DFT results

Be<sub>2</sub>Zn<sub>2</sub>CdSSe<sub>4</sub> [Imm2, no. 44] / hybrid DFT (HSE06) / unit cell volume 418.0 Å³ / number of formula units Z 2 / volume per atom 20.90 Å³
TiAu<sub>5</sub>As [P4/mmm, no. 123] / DFT (r2SCAN) / conventional cell volume (7 atoms) 130.3 Å³
MnPd3Zn4 [P4/mmm] / MACE-MPA-0 (machine-learned potential) / conventional cell volume (8 atoms) 114.5 Å³ / volume per atom 14.31 Å³
manganese monoxide (MnO) [Pm-3n, no. 223] / r2SCAN+U / volume of the unit cell 195.7 Å³ / number of atoms in the cell 12
Pd<sub>3</sub>C [P6<sub>3</sub>22, no. 182] / DFT (r2SCAN) / unit cell volume (Z = 2) 105.2 Å³
CsKSeF<sub>6</sub> [P312, no. 149] / DFT (r2SCAN) / unit-cell volume (Z = 1) 201.2 Å³
Ge9Sn5 [R3m] / PET-OMAD-S (machine-learned potential) / conventional cell volume (hexagonal axes) 1130 Å³ / number of atoms in the cell 42 / volume per atom 26.89 Å³
LaNi<sub>3</sub>Rh<sub>2</sub> [Cmmm, no. 65] / DFT (r2SCAN) / unit cell volume (Z = 2) 183.0 Å³
MnFe<sub>7</sub> [Fm-3m, no. 225] / hybrid DFT (HSE06) / unit cell volume (Z = 4) 422.6 Å³
Mg<sub>2</sub>PSb<sub>3</sub> [Cmc2<sub>1</sub>, no. 36] / hybrid DFT (HSE06) / unit cell volume 744.0 Å³ / number of formula units Z 4
Sn<sub>5</sub>Si<sub>7</sub> [P3m1, no. 156] / PET-OMAD-S (machine-learned potential) / unit cell volume 306.7 Å³ / number of formula units Z 1
ReRuOs<sub>2</sub> [Pmm2, no. 25] / DFT (r2SCAN) / conventional cell volume (4 atoms) 56.12 Å³